Computed values

Formula & Space group & Functional & Remark & Total spin moment per formula unit [μB] \\
\hline
Na2TlBS3 & Cm & r2SCAN+rVV10 & - & 0.00 \\
monoclinic Mg$_8$TiMo$_{15}$O$_{32}$ & C2/m & r2SCAN+U & - & 2.00 \\
rhombohedral Ge$_2$TeSe & R$\bar{3}$m & HSE06 & - & 0.00 \\
orthorhombic Cu$_2$CdSiSe$_3$S & Pmn2$_1$ & r2SCAN+rVV10 & - & 0.00 \\
orthorhombic YIrSi & Pnma & r²SCAN & - & 0.00 \\
monoclinic Cu$_2$CoZr$_2$F$_{14}$ & C2/m & r²SCAN & another spin order may be lower & 3.06 \\
cubic ZrCo$_3$ & Pm$\bar{3}$m & PBEsol & another spin order may be lower & 2.56 \\
trigonal Mn$_2$AlPd$_9$ & P$\bar{3}$m1 & LDA & another spin order may be lower & 8.13 \\
triclinic MgZn$_{15}$Ta$_8$N$_{24}$ & P1 & r2SCANh & - & 0.00 \\
monoclinic Bi$_3$O$_4$ & C2/c & r2SCAN+rVV10 & - & 0.00 \\
Hf3MnCo8 & R3m & r²SCAN & - & 13.40 \\
monoclinic CsGdW$_2$O$_8$ & C2/c & PBE+U & another spin order may be lower & 7.00 \\